tetragonal MgGaAlS4 in I-4, No. 82 by r2SCAN + spin-orbit coupling → r2SCAN gap with SOC 3.65 eV